Simulation summary

At the DFT-r2SCAN level, Heusler SnZrCo2 shows a formation enthalpy of -0.40 eV atom⁻¹.
At the r2SCAN+rVV10 level, C5H16Cl2O9P2Zn (P-1) shows a ratio of bulk to shear moduli (K/G) of 2.03, a longitudinal wave speed cL of 3.59 km/s, a shear-wave speed cs of 1.95 km/s, a mean sound velocity vm of 2.18 km/s, a θD of 303 K and a minimal lattice thermal conductivity (k_min) of 0.91 W/m·K.
According to r2SCAN+U, PtCuLa2O6 (C2/m) has a formation enthalpy of -2.34 eV atom⁻¹.
According to DFT-r2SCAN, TiAl3-type Pd3Tl (I4/mmm) has a DOS at EF with SOC of 0.34 per eV per atom.
At the DFT-r2SCAN level, AlTa3C2 MAX phase shows a directionally averaged linear thermal expansion coefficient αL at 100 K of 2.9 ×10⁻⁶ K⁻¹, a directionally averaged linear thermal expansion coefficient αL at 200 K of 4.8 ×10⁻⁶ K⁻¹, a directionally averaged linear thermal expansion coefficient αL at 300 K of 5.7 ×10⁻⁶ K⁻¹, a directionally averaged linear thermal expansion coefficient αL at 400 K of 6.2 ×10⁻⁶ K⁻¹, a directionally averaged linear thermal expansion coefficient αL at 500 K of 6.5 ×10⁻⁶ K⁻¹ and a directionally averaged linear thermal expansion coefficient αL at 700 K of 6.8 ×10⁻⁶ K⁻¹.
At the DFT-r2SCAN level, Zn4IrSc5 (P4/mmm) shows an average atomic basin volume of scandium from Bader analysis of 11.6 Å3, an average atomic basin volume of iridium from Bader analysis of 26.7 Å3 and an average atomic basin volume of zinc from Bader analysis of 23.9 Å3.
According to DFT-r2SCAN, a neutral Al vacancy in Co2Al9 (P21/c) (site 2a at 0 0 0, Al-rich) has a formation energy of 1.39 eV.
At the r2SCAN and HSE06 level, LuCu2O4 (I41/a) shows a wavenumber ν̃ of the most intense IR line of 503 cm-1, an IR intensity of the most intense mode of 1052 km/mol, a total integrated IR intensity of 3140 km/mol and a highest infrared-active longitudinal optical mode frequency of 649 cm-1.
According to DFT-PBEsol, Bi4Te (P-3m1) has a ρ of 9.39 g cm⁻³, an energy above the lowest-energy combination of other phases of 5 meV/atom and an electronic density of states at the Fermi level N(EF) of 0.058 per eV per atom.
According to DFT-r2SCAN, AlFe14Ti (Cmmm) has a principal EFG component Vzz at the Ti site of 2.14 ×10²¹ V/m², an EFG asymmetry parameter η at the Ti site of 0.35, a magnitude of the Ti quadrupole coupling constant of 12.8 MHz, a highest-frequency Ti NQR line of 2.70 MHz, a principal EFG component Vzz at the Al site of 0.47 ×10²¹ V/m² and an EFG asymmetry parameter η at the Al site of 0.39.
According to DFT (LDA), BiAlCa2O6 (Fm-3m) (remark: doubtful: it includes the strain energy of another functional's geometry) has a formation enthalpy of -2.49 eV atom⁻¹.
According to DFT-HSE06, CoIr2Ta (Ama2) has a computed band gap of 0.00 eV.
At the r2SCAN+rVV10 with HSE06 band edges level, Re (0001) on top of YF3 (010) shows an n-type Schottky barrier of 3.71 eV.
According to DFT-r2SCAN, Ba2Lu2O5 (Ima2) has a total (electronic + ionic) dielectric constant of 15.7.
At the DFT-PBEsol level, Cu3Mo2 (P4/nmm) shows a formation enthalpy of 0.18 eV atom⁻¹.
At the r2SCAN+rVV10 with HSE06 band edges level, Au vacancy in K3Au3Sb2 (R-3m) shows a (0/+) donor level above the valence band of 0.60 eV, a (0/+) donor level below the conduction band of 0.80 eV, a (-/0) acceptor level above the valence band of 0.71 eV and a (-/0) acceptor level below the conduction band of 0.68 eV.